First-principles data

compound	symmetry	theory	result
Ag2BAsS4	#31	DFT (r2SCAN)	hole mass (along c) 0.42 m_e; hole mass (along b) 2.5 m_e; hole mass (along a) 3.3 m_e
Sn2ScCuS5	#36	DFT (r2SCAN)	hole mass (along a) 0.46 m_e; hole mass (along c) 2.4 m_e; hole mass (along b) 35 m_e
TlNiVBr6	C2	r2SCAN+U+rVV10	hole mass (at 9° from c) 1.5 m_e; hole mass (at 9° from the normal to the bc plane) 4.5 m_e; hole mass (along b) 8.3 m_e
AuRbSe2	#63	r2SCAN+rVV10	hole mass (along c) 0.84 m_e; hole mass (along b) 1.7 m_e; hole mass (along a) 3.9 m_e
PuCeRb2S4	#10	r2SCAN+rVV10	hole mass (along b) 20 m_e
Sc2CaSe4	#63	DFT (r2SCAN)	hole mass (along c) 0.32 m_e; hole mass (along b) 0.93 m_e; hole mass (along a) 1.8 m_e
RaGa2Te4	I422	r2SCAN+rVV10	hole mass (in the ab plane) 0.93 m_e; hole mass (along c) 0.69 m_e
In2CeCsBr6	#146	r2SCAN+U	hole mass (in the ab plane) 30 m_e; hole mass (along c) 45 m_e
C16H18ClNO2	#4	r2SCAN+rVV10	hole mass (along b) 26 m_e
Mg2CdBr6·12H2O	#148	r2SCAN+rVV10	hole mass (in the ab plane) 23 m_e; hole mass (along c) 19 m_e
NdAl3(BO3)4	C2/c	DFT (r2SCAN)	hole mass (along b) 2.5 m_e; hole mass (at 2° from [101]) 6.2 m_e; hole mass (at 21° from a) 34 m_e
KYGe2Cl8	P-1	r2SCAN+rVV10	hole mass (at 12° from [1−10]) 0.89 m_e; hole mass (at 19° from the normal to the ab plane) 2.4 m_e; hole mass (at 20° from [110]) 4.7 m_e